Computed values

Within PET-OMat-S (machine-learned potential), rock-salt SnSe in Fm-3m is found to have a unit cell volume (Z = 4) of 222.2 Å³ and a volume per atom of 27.77 Å³.

Within r2SCAN, LuCuSn in P6₃mc is found to have a unit cell volume (Z = 2) of 123.0 Å³.

rock-salt CaTe was studied in PBEsol, where its unit cell volume (Z = 4) equals 249.8 Å³ and its volume per atom equals 31.22 Å³.

Within PW91, LuNi₂B₂C in I4/mmm is found to have a unit cell volume (Z = 2) of 127.1 Å³ and a volume per atom of 10.59 Å³.

Ru2Ir2Co in R3m was studied in MACE-MPA-0 (machine-learned potential), where its unit cell volume (hexagonal axes, Z = 3) equals 205.2 Å³.

Within MACE-MPA-0 (machine-learned potential), CoNi3Si4 in P21/m is found to have a unit cell volume of 191.1 Å³ and a number of atoms in the cell of 16.

AlHTe in P2₁ was studied in r2SCAN+rVV10, where its unit cell volume (6 atoms) equals 126.4 Å³.

Cd₂Si₂P₃As in C2 was studied in LDA, where its unit cell volume equals 338.8 Å³, its number of formula units Z equals 2 and its volume per atom equals 21.18 Å³.

AlTaO4 in P-4m2 was studied in PBEsol, where its unit cell volume equals 58.27 Å³ and its number of atoms in the cell equals 6.

Within HSE06, BaHfP₂ in C2/m is found to have a unit cell volume of 195.8 Å³, a number of atoms in the cell of 8 and a volume per atom of 24.48 Å³.

Within r2SCAN+rVV10, η-Hf₃N₂ is found to have a unit cell volume (hexagonal axes, 15 atoms) of 206.4 Å³.

Within r2SCAN, Ag₂CuPS₄ in I4̄ is found to have a unit cell volume of 318.7 Å³ and a number of atoms in the cell of 16.

Within rev-vdW-DF2, WTa3 in Cmmm is found to have a unit cell volume (Z = 2) of 138.9 Å³ and a volume per atom of 17.36 Å³.

Fe3Al2Si3O12 in Ia-3d was studied in vdW-DF-cx, where its unit cell volume (160 atoms) equals 1528 Å³ and its volume per atom equals 9.550 Å³.

ZrTi₂S₅Se in P3m1 was studied in vdW-DF3-opt2, where its unit cell volume equals 183.4 Å³, its number of formula units Z equals 1 and its volume per atom equals 20.38 Å³.

Within SCAN, Cs₂GeCl₄Br₂ in I4/mmm is found to have a unit cell volume (18 atoms) of 569.2 Å³ and a volume per atom of 31.62 Å³.